Q: What does PBEsol+DMFT give for the Ru-Co compound Ru2Co3 (C2/m, No. 12)?
A: The linear specific heat coefficient γ is 38.315 mJ/(mol K²).

Task: estimate the PBEsol+DMFT result for Ni5AgSe (P4/mmm) (on the lattice of Pd5AgSe).
Answer: linear specific heat coefficient γ 142.17 mJ/(mol K²)

Q: What does PBEsol+DMFT give for a (101) slab of Zr-Co-Ni compound ZrCo2Ni4 (I4/mmm, No. 139) (3.7 Å thick layer)?
A: The linear specific heat coefficient γ is 124.39 mJ/(mol K²).

Measurements on unstrained Ru (P63/mmc) find a Sommerfeld coefficient of 3 mJ/(mol K²).
Task: estimate the PBEsol+DMFT result for Ru (+1.5% uniaxial deformation along [0001]).
Answer: linear specific heat coefficient γ 2.254 mJ/(mol K²)